Calculated properties

compound & space group & theory & Al-site V$_{zz}$ [×10²¹ V/m²] & η of the EFG at Al & Al NQCC (absolute value) [MHz] & maximum aluminum nuclear quadrupole resonance (NQR) frequency [MHz] \\
\hline
Zr4Ga3Al & Pmm2 & DFT-r2SCAN & 0.88 & 0.17 & 3.12 & 0.930 \\